First-principles data

Crystal; Symmetry; Method; Remark; Magnetic moment [μB per formula unit]
RbTiCdAs2; P4222, tetragonal; r²SCAN; the magnetic order is undecided; 1.0
LaNiPdCu; Pmma, orthorhombic; r²SCAN+rVV10; -; 0.00
Sb4O5; I-4m2, tetragonal; r²SCAN; -; 0.00
CsFe2Se3; Cmcm, orthorhombic; HSE; other calculations of this phase find no net moment; 5.00
BeH2; P3221; HSE; -; 0.00
Ba8Mo8O31(O2); P1, triclinic; r²SCAN; -; 0.00
Rb6OSe2; Fm-3m, cubic; HSE06+D3; -; 0.00
ZnAlPO; C2/c; r²SCAN+rVV10; -; 0.00